{"formula": "MgO6PtTa", "sg": "#102", "xc": "r²SCAN", "calculated band gap [eV]": 0.00}
{"formula": "MgReF6", "sg": "R-3", "xc": "r²SCAN", "calculated band gap [eV]": 2.64}
{"formula": "CsF8Hg2", "sg": "#71", "xc": "HSE", "calculated band gap [eV]": 0.00}
{"formula": "CoCu3F12Fr2", "sg": "#12", "xc": "r²SCAN+U", "calculated band gap [eV]": 0.00}